Simulation summary

## Mn6Co6WGe5 (P-62m), far pair
DFT (PBEsol) results
electronic DOS in a window of about ±0.4 eV centered on the Fermi energy: 0.887 states/eV per atom
spin polarization around the Fermi energy: -16.80 %
max. atomic spin moment ms: 2.206 μ_B

## ruthenium boride Ru7B3 (P63mc, #186), Pt-for-Ru substitution (site 1 of 3), site fraction 1/28
r²SCAN+SOC results
electronic DOS in a window of about ±0.4 eV centered on the Fermi energy: 0.822 states/eV per atom

## ZrPd6In (P4/mmm)
DFT (PBEsol) results
electronic DOS in a window of about ±0.4 eV centered on the Fermi energy: 0.448 states/eV per atom

## intermetallic VWRu6 (P-6m2, #187), neutral vanadium-on-Ru antisite defect (site 1 of 2), 24 atoms per supercell
HSEsol results
electronic DOS in a window of about ±0.4 eV centered on the Fermi energy: 0.734 states/eV per atom

## magnesium titanium oxide MgTi2O4 (Fd-3m, #227), biaxially strained by +3% in the (110) plane
DFT (PBEsol) results
electronic DOS in a window of about ±0.4 eV centered on the Fermi energy: 0.614 states/eV per atom
E_strain: 15.61 meV atom⁻¹
⟨σ∥⟩ (tension positive): 7.760 GPa

## intermetallic Ca4MgCdPd4 (C2/m, #12)
optB86b-vdW results
electronic DOS in a window of about ±0.4 eV centered on the Fermi energy: 0.431 states/eV per atom

## strontium aluminum silicide Sr3Al2Si2 (C2/m, #12), Sn-for-Al substitution, site fraction 1/10
hybrid DFT (HSE06) results
electronic DOS in a window of about ±0.4 eV centered on the Fermi energy: 0.260 states/eV per atom

## yttrium palladium silicide YPd7Si2 (I4/mmm, #139), neutral interstitial H, 30 atoms per supercell
DFT (LDA) results
electronic DOS in a window of about ±0.4 eV centered on the Fermi energy: 0.283 states/eV per atom

## In2Sc3P3N2 (C2/m, #12)
hybrid DFT (HSE06) results
electronic DOS in a window of about ±0.4 eV centered on the Fermi energy: 0.115 states/eV per atom

## Rh3NiZn4 (P4/mmm)
TM results
electronic DOS in a window of about ±0.4 eV centered on the Fermi energy: 0.608 states/eV per atom

## WPt (Pmma)
HISS results
electronic DOS in a window of about ±0.4 eV centered on the Fermi energy: 0.341 states/eV per atom
G_Hill: 187.7 GPa
Hill-averaged Young's modulus: 477.7 GPa
highest phonon frequency at q = 0 for the cell used in the calculation: 200.9 cm^-1
Hill-averaged Poisson ratio: 0.272
longitudinal acoustic velocity (polycrystalline average): 5.341 km s⁻¹

## C18H12N2Se2 (P-1, #2)
HISS results
remark: doubtful: the result may owe much to the strain of another method's geometry
electronic DOS in a window of about ±0.4 eV centered on the Fermi energy: 0.051 states/eV per atom